Computed values

When negative charge carriers (e⁻) in rhombohedral Ga7S10 (gallium sulfide) (R32, rhombohedral) is calculated with r²SCAN + spin-orbit coupling, the Seebeck coefficient at 900 K (doping 1e+18 per cm³) is -713 μV/K, the Seebeck coefficient at 900 K (doping 1e+19 per cm³) is -515 μV/K, the Seebeck coefficient at 900 K (doping 1e+20 per cm³) is -317 μV/K and the Seebeck coefficient at 900 K (doping 1e+21 per cm³) is -124 μV/K.